compound & space group & functional & cell volume V (hexagonal axes) [Å³] & number of atoms in the cell \\
\hline
rhombohedral Al & R$\bar{3}$m & r²SCAN & 144.1 & 9 \\